LaYRuCu in F-43m by r2SCAN → La 5d projected DOS at the Fermi level (states/eV per La atom) 0.65, La 4f projected DOS at the Fermi level (states/eV per La atom) 0.080, Y 4d projected DOS at the Fermi level (states/eV per Y atom) 0.47, Ru 4d projected DOS at the Fermi level (states/eV per Ru atom) 0.71, Cu 3d projected DOS at the Fermi level (states/eV per Cu atom) 0.090